DFT results

[optB88-vdW] hexagonal niobium(IV) carbide (NbC) (space group P-6m2): lowest Γ-point phonon frequency excluding acoustic modes (imaginary reported as negative) = 464.1 1/cm
[r2SCAN] hexagonal LaMgPt (space group P-62m): electron group velocity at the Fermi surface = 3.41 10⁵ m/s